First-principles data

Task: estimate the r2SCAN result for RbSiH3 (P21/m).
Answer: net moment 0.00 μB/formula unit

Task: estimate the TM result for Ru2MnAs (Fm-3m) (remark: other calculations of this phase find no net moment).
Answer: magnetic moment 3.98 μB per formula unit

Task: estimate the SCAN result for Mn2CaBaO6 (P4/mmm) (remark: not the ground state).
Answer: total magnetic moment 6.02 μB per formula unit

Task: estimate the r2SCAN result for rock-salt RbF (Fm-3m).
Answer: magnetic moment 0.00 μB per formula unit